First-principles data

With r²SCAN, we obtain for InLa2Ca (P4/mmm) a width of hyperbolic range of 0.00 eV and a mean interband ε2 from 800 to 2500 nm of 36.

With r²SCAN, we obtain for RuZr6Ge2 (P-62m) a width of hyperbolic range of 0.00 eV and a mean interband ε2 from 800 to 2500 nm of 45.

With r²SCAN, we obtain for Mg2Pd3Ga2 (C2/m) a width of hyperbolic range of 0.00 eV and a mean interband ε2 from 800 to 2500 nm of 25.

With r²SCAN, we obtain for AlNi6Ca2Si (R-3) a width of hyperbolic range of 0.00 eV and a mean interband ε2 from 800 to 2500 nm of 32.

With r²SCAN, we obtain for AlMg (I41/a) a width of hyperbolic range of 0.00 eV and a mean interband ε2 from 800 to 2500 nm of 61.

With r²SCAN, we obtain for Ni2Ca2Si (Immm) a width of hyperbolic range of 0.55 eV and a mean interband ε2 from 800 to 2500 nm of 18.

Calculations on Zn2Zr3Hf (P4/mmm) with r²SCAN yield a width of hyperbolic range of 0.00 eV and a mean interband ε2 from 800 to 2500 nm of 39.

With r²SCAN, we obtain for Pd5Y4La (P4/mmm) a width of hyperbolic range of 0.00 eV and a mean interband ε2 from 800 to 2500 nm of 15.

Calculations on Sn2Cu6Ba (P4/mmm) with r²SCAN yield a width of hyperbolic range of 0.00 eV and a mean interband ε2 from 800 to 2500 nm of 35.

Calculations on NiGe4 (P4/mmm) with r2SCAN+rVV10 yield a width of hyperbolic range of 0.00 eV and a mean interband ε2 from 800 to 2500 nm of 43.

With r²SCAN, we obtain for Sr2RhAg3Sn4 (P-4m2) a width of hyperbolic range of 0.00 eV and a mean interband ε2 from 800 to 2500 nm of 34.

Calculations on GaCuMg (Imma) with r²SCAN yield a width of hyperbolic range of 0.00 eV and a mean interband ε2 from 800 to 2500 nm of 59.

With r²SCAN, we obtain for B33 HfNi (Cmcm) a width of hyperbolic range of 0.00 eV and a mean interband ε2 from 800 to 2500 nm of 45.

With r²SCAN, we obtain for Ga4Pd3NiSr2 (P-4m2) a width of hyperbolic range of 0.00 eV and a mean interband ε2 from 800 to 2500 nm of 41.

With r²SCAN, we obtain for Sn3InCo (C2/m) a width of hyperbolic range of 0.00 eV and a mean interband ε2 from 800 to 2500 nm of 46.

Calculations on Mo6NbHf (Amm2) with r²SCAN yield a width of hyperbolic range of 0.00 eV and a mean interband ε2 from 800 to 2500 nm of 42.